Simulation summary

Formula & Space group & Theory & Result \\
\hline
Y2HfS5 & Pnma & r²SCAN & one-dimensional r.m.s. amplitude of vibration of yttrium atoms at 0 K 0.039 angstrom; one-dimensional r.m.s. amplitude of vibration of hafnium atoms at 0 K 0.031 angstrom; one-dimensional r.m.s. amplitude of vibration of sulfur atoms at 0 K 0.049 angstrom \\
Be2TeSe & P-4m2, #115 & r²SCAN & one-dimensional r.m.s. amplitude of vibration of beryllium atoms at 0 K 0.069 angstrom; one-dimensional r.m.s. amplitude of vibration of tellurium atoms at 0 K 0.035 angstrom; one-dimensional r.m.s. amplitude of vibration of selenium atoms at 0 K 0.040 angstrom \\
K2VO2(PO4) & P21/c, #14 & r²SCAN & one-dimensional r.m.s. amplitude of vibration of potassium atoms at 0 K 0.067 angstrom; one-dimensional r.m.s. amplitude of vibration of vanadium atoms at 0 K 0.046 angstrom; one-dimensional r.m.s. amplitude of vibration of phosphorus atoms at 0 K 0.047 angstrom; one-dimensional r.m.s. amplitude of vibration of oxygen atoms at 0 K 0.069 angstrom \\
MgPdF6 (magnesium palladium fluoride) & R-3, #148 & r²SCAN & one-dimensional r.m.s. amplitude of vibration of magnesium atoms at 0 K 0.052 angstrom; one-dimensional r.m.s. amplitude of vibration of palladium atoms at 0 K 0.033 angstrom; one-dimensional r.m.s. amplitude of vibration of fluorine atoms at 0 K 0.062 angstrom \\
MnCrAsO6 & P42nm & r²SCAN+U & one-dimensional r.m.s. amplitude of vibration of manganese atoms at 0 K 0.033 angstrom; one-dimensional r.m.s. amplitude of vibration of chromium atoms at 0 K 0.034 angstrom; one-dimensional r.m.s. amplitude of vibration of arsenic atoms at 0 K 0.031 angstrom; one-dimensional r.m.s. amplitude of vibration of oxygen atoms at 0 K 0.050 angstrom \\
NdSF & P4/nmm, #129 & r²SCAN & one-dimensional r.m.s. amplitude of vibration of neodymium atoms at 0 K 0.033 angstrom; one-dimensional r.m.s. amplitude of vibration of sulfur atoms at 0 K 0.049 angstrom; one-dimensional r.m.s. amplitude of vibration of fluorine atoms at 0 K 0.060 angstrom \\
BiGeTe3 & C2/m & r²SCAN+rVV10 & one-dimensional r.m.s. amplitude of vibration of bismuth atoms at 0 K 0.039 angstrom; one-dimensional r.m.s. amplitude of vibration of germanium atoms at 0 K 0.054 angstrom; one-dimensional r.m.s. amplitude of vibration of tellurium atoms at 0 K 0.043 angstrom \\
high-pressure uranium trioxide & - & r²SCAN & one-dimensional r.m.s. amplitude of vibration of uranium atoms at 0 K 0.027 angstrom; one-dimensional r.m.s. amplitude of vibration of oxygen atoms at 0 K 0.061 angstrom \\